Pd2AuAl2 (P4/mbm, No. 127)
functional: DFT-r2SCAN
energy above hull: 74 meV/atom
cohesive energy: 4.43 eV/atom
states at Fermi level: 0.29 per eV per atom
unenhanced Sommerfeld coefficient: 3.40 mJ/(mol K²)
density: 10.11 g/cm³
formation energy with spin-orbit coupling: -0.669 eV/atom

Co2MnNb4Se12 (C2/m, No. 12)
functional: r2SCAN+rVV10
energy above hull: 28 meV/atom
cohesive energy: 4.65 eV/atom
states at Fermi level: 0.22 per eV per atom
unenhanced Sommerfeld coefficient: 9.7 mJ/(mol K²)
density: 6.13 g/cm³

Pd8ZnP2 (C2/m, No. 12)
functional: DFT-r2SCAN
energy above hull: 29 meV/atom
cohesive energy: 4.21 eV/atom
states at Fermi level: 0.32 per eV per atom
unenhanced Sommerfeld coefficient: 8.4 mJ/(mol K²)
density: 10.02 g/cm³

SmMn4Co8 (I4/mmm, No. 139)
functional: DFT-r2SCAN
energy above hull: 209 meV/atom
states at Fermi level: 0.55 per eV per atom
unenhanced Sommerfeld coefficient: 16.9 mJ/(mol K²)
density: 8.11 g/cm³
net moment without 4f moments: 26.28 μB per formula unit

La2ScZrAs4 (P2/m)
functional: DFT-r2SCAN
energy above hull: 34 meV/atom
cohesive energy: 5.25 eV/atom
states at Fermi level: 0.25 per eV per atom
unenhanced Sommerfeld coefficient: 4.72 mJ/(mol K²)
density: 6.03 g/cm³

LaPd3Si2 (C2/m)
functional: DFT-r2SCAN
energy above hull: 7 meV/atom
cohesive energy: 5.16 eV/atom
states at Fermi level: 0.44 per eV per atom
unenhanced Sommerfeld coefficient: 6.18 mJ/(mol K²)
density: 8.05 g/cm³

Y3HfRu4 (P4/mmm, No. 123)
functional: DFT-r2SCAN
energy above hull: 29 meV/atom
cohesive energy: 5.92 eV/atom
states at Fermi level: 0.52 per eV per atom
unenhanced Sommerfeld coefficient: 9.76 mJ/(mol K²)
density: 9.40 g/cm³
formation energy with spin-orbit coupling: -0.436 eV/atom

Hf3Mn8Al (Cm)
functional: DFT-r2SCAN
energy above hull: 66 meV/atom
cohesive energy: 4.18 eV/atom
states at Fermi level: 0.69 per eV per atom
unenhanced Sommerfeld coefficient: 19.4 mJ/(mol K²)
density: 9.01 g/cm³
formation energy with spin-orbit coupling: -0.139 eV/atom

Y3Rh9Sn3P2 (P-62m, No. 189)
functional: DFT-r2SCAN
energy above hull: 0.0 meV/atom
cohesive energy: 5.49 eV/atom
states at Fermi level: 0.40 per eV per atom
unenhanced Sommerfeld coefficient: 16.0 mJ/(mol K²)
density: 9.37 g/cm³
formation energy with spin-orbit coupling: -0.910 eV/atom

PdRh3Te8 (C2/m, No. 12)
functional: r2SCAN+rVV10
energy above hull: 18 meV/atom
cohesive energy: 3.92 eV/atom
states at Fermi level: 0.43 per eV per atom
unenhanced Sommerfeld coefficient: 12.1 mJ/(mol K²)
density: 8.22 g/cm³
formation energy with spin-orbit coupling: -0.425 eV/atom

LaZn2Al5 (Immm)
functional: DFT-r2SCAN
energy above hull: 86 meV/atom
cohesive energy: 3.33 eV/atom
states at Fermi level: 0.48 per eV per atom
unenhanced Sommerfeld coefficient: 9.12 mJ/(mol K²)
density: 4.50 g/cm³

PdCu5Al6 (Cmmm)
functional: DFT-r2SCAN
energy above hull: 41 meV/atom
cohesive energy: 4.07 eV/atom
states at Fermi level: 0.19 per eV per atom
unenhanced Sommerfeld coefficient: 5.3 mJ/(mol K²)
density: 6.18 g/cm³

Zr2Ni6Al (P-3m1, No. 164)
functional: DFT-r2SCAN
energy above hull: 74 meV/atom
cohesive energy: 5.21 eV/atom
states at Fermi level: 0.50 per eV per atom
unenhanced Sommerfeld coefficient: 10.53 mJ/(mol K²)
density: 7.79 g/cm³

Fr2Tl3Pb (C2/c, No. 15)
functional: DFT-r2SCAN
energy above hull: 27 meV/atom
states at Fermi level: 0.39 per eV per atom
unenhanced Sommerfeld coefficient: 5.58 mJ/(mol K²)
density: 7.65 g/cm³
formation energy with spin-orbit coupling: -0.212 eV/atom

MgPtGa3 (I4mm, No. 107)
functional: DFT-r2SCAN
energy above hull: 70 meV/atom
cohesive energy: 3.62 eV/atom
states at Fermi level: 0.31 per eV per atom
unenhanced Sommerfeld coefficient: 3.65 mJ/(mol K²)
density: 8.06 g/cm³
formation energy with spin-orbit coupling: -0.429 eV/atom

TaNbGaC (P-6m2, No. 187)
functional: DFT-r2SCAN
energy above hull: 9 meV/atom
cohesive energy: 6.80 eV/atom
states at Fermi level: 0.40 per eV per atom
unenhanced Sommerfeld coefficient: 3.76 mJ/(mol K²)
density: 10.32 g/cm³
formation energy with spin-orbit coupling: -0.593 eV/atom

Pt3Rh2Se10 (P-3m1, No. 164)
functional: r2SCAN+rVV10
energy above hull: 27 meV/atom
cohesive energy: 4.25 eV/atom
states at Fermi level: 0.30 per eV per atom
unenhanced Sommerfeld coefficient: 10.5 mJ/(mol K²)
density: 8.64 g/cm³
formation energy with spin-orbit coupling: -0.444 eV/atom

CaZnGe2 (P21/m)
functional: DFT-r2SCAN
energy above hull: 65 meV/atom
cohesive energy: 3.23 eV/atom
states at Fermi level: 0.20 per eV per atom
unenhanced Sommerfeld coefficient: 1.84 mJ/(mol K²)
density: 5.05 g/cm³

DyPtSi (Pnma, No. 62)
functional: DFT-r2SCAN
remark: 4f levels left out
energy above hull: 9 meV/atom
states at Fermi level: 0.41 per eV per atom
unenhanced Sommerfeld coefficient: 2.91 mJ/(mol K²)
density: 11.54 g/cm³
formation energy with spin-orbit coupling: -1.280 eV/atom

Zr3Au4Ga2 (C2/m, No. 12)
functional: DFT-r2SCAN
energy above hull: 43 meV/atom
cohesive energy: 4.67 eV/atom
states at Fermi level: 0.41 per eV per atom
unenhanced Sommerfeld coefficient: 8.73 mJ/(mol K²)
density: 12.18 g/cm³
formation energy with spin-orbit coupling: -0.656 eV/atom

Nb2PdGa (P4/mmm)
functional: DFT-r2SCAN
energy above hull: 93 meV/atom
cohesive energy: 5.30 eV/atom
states at Fermi level: 0.62 per eV per atom
unenhanced Sommerfeld coefficient: 5.84 mJ/(mol K²)
density: 9.29 g/cm³

La3In2 (P4/mbm, No. 127)
functional: DFT-r2SCAN
energy above hull: 45 meV/atom
cohesive energy: 3.84 eV/atom
states at Fermi level: 1.03 per eV per atom
unenhanced Sommerfeld coefficient: 12.10 mJ/(mol K²)
density: 6.26 g/cm³

CaScGe2 (Amm2, No. 38)
functional: DFT-r2SCAN
energy above hull: 104 meV/atom
cohesive energy: 4.19 eV/atom
states at Fermi level: 0.57 per eV per atom
unenhanced Sommerfeld coefficient: 5.36 mJ/(mol K²)
density: 4.43 g/cm³

Y4AsTe2S (P2/m, No. 10)
functional: r2SCAN+rVV10
energy above hull: 29 meV/atom
cohesive energy: 5.42 eV/atom
states at Fermi level: 0.36 per eV per atom
unenhanced Sommerfeld coefficient: 6.88 mJ/(mol K²)
density: 5.79 g/cm³
formation energy with spin-orbit coupling: -1.851 eV/atom

Ta3Te4Se2 (C2/m, No. 12)
functional: r2SCAN+rVV10
energy above hull: 9 meV/atom
cohesive energy: 5.08 eV/atom
states at Fermi level: 0.34 per eV per atom
unenhanced Sommerfeld coefficient: 7.29 mJ/(mol K²)
density: 8.81 g/cm³
formation energy with spin-orbit coupling: -0.587 eV/atom

NbVCP (P-6m2, No. 187)
functional: DFT-r2SCAN
energy above hull: 51 meV/atom
cohesive energy: 6.33 eV/atom
states at Fermi level: 0.37 per eV per atom
unenhanced Sommerfeld coefficient: 3.48 mJ/(mol K²)
density: 6.28 g/cm³

Sc4PdAgZn2 (R-3m, No. 166)
functional: DFT-r2SCAN
energy above hull: 14 meV/atom
cohesive energy: 3.74 eV/atom
states at Fermi level: 0.64 per eV per atom
unenhanced Sommerfeld coefficient: 12.08 mJ/(mol K²)
density: 5.82 g/cm³

Ca5Au6 (Immm, No. 71)
functional: DFT-r2SCAN
energy above hull: 114 meV/atom
cohesive energy: 3.53 eV/atom
states at Fermi level: 0.52 per eV per atom
unenhanced Sommerfeld coefficient: 13.4 mJ/(mol K²)
density: 8.15 g/cm³
formation energy with spin-orbit coupling: -0.705 eV/atom

Ni14IrZn (Amm2, No. 38)
functional: DFT-r2SCAN
energy above hull: 34 meV/atom
cohesive energy: 4.61 eV/atom
states at Fermi level: 1.13 per eV per atom
unenhanced Sommerfeld coefficient: 42.4 mJ/(mol K²)
density: 10.21 g/cm³
formation energy with spin-orbit coupling: -0.002 eV/atom

LiIr5Be6 (Immm, No. 71)
functional: DFT-r2SCAN
energy above hull: 9 meV/atom
cohesive energy: 5.55 eV/atom
states at Fermi level: 0.30 per eV per atom
unenhanced Sommerfeld coefficient: 8.4 mJ/(mol K²)
density: 13.25 g/cm³
formation energy with spin-orbit coupling: -0.531 eV/atom

SrPtCu (Imma)
functional: DFT-r2SCAN
energy above hull: 52 meV/atom
cohesive energy: 4.34 eV/atom
states at Fermi level: 0.24 per eV per atom
unenhanced Sommerfeld coefficient: 1.71 mJ/(mol K²)
density: 10.04 g/cm³
formation energy with spin-orbit coupling: -0.529 eV/atom

NiHg (Pm-3m, No. 221)
functional: DFT-r2SCAN
energy above hull: 234 meV/atom
cohesive energy: 2.33 eV/atom
states at Fermi level: 0.58 per eV per atom
unenhanced Sommerfeld coefficient: 2.74 mJ/(mol K²)
density: 14.3 g/cm³
formation energy with spin-orbit coupling: 0.174 eV/atom
experiment: NiHg (AuCu (L1_0) type, P4/mmm): density 15.4 g/cm³ (X-ray density, X-ray diffraction)